Calculated properties

Formula, Theory, Hole barrier from the first layer into the second [eV], Computed first layer's gap [eV], Computed second layer's gap [eV]
BaTiO3/Sr0.5Pb0.5Sn0.25Ti0.75O3 on SrTiO3(001), a dielectric-dependent hybrid + spin-orbit coupling, -0.493, 3.203, 2.719